Simulation summary

Formula  Space group  Functional  Interstitial electron count per f.u.
Y$_{5}$Cu$_{2}$Ga  I4/mcm  DFT (r2SCAN)  0.14
Y$_{7}$AlS$_{5}$  Cmcm  DFT (r2SCAN)  0.17
Sc$_{5}$P$_{3}$  P6$_{3}$/mcm  DFT (r2SCAN)  0.33
Ca$_{4}$NpN$_{4}$  C2/m  DFT (r2SCAN)  0.65
Sc5Bi3  Pnma  DFT (r2SCAN)  0.26
Sc$_{13}$Sn$_{2}$  P$\bar{1}$  DFT (r2SCAN)  0.88
LaSc$_{8}$  I4/mmm  DFT (r2SCAN)  0.17
CaY2  I4/mmm  DFT (r2SCAN)  0.45
Mg$_{5}$Au  Cmmm  DFT (r2SCAN)  0.30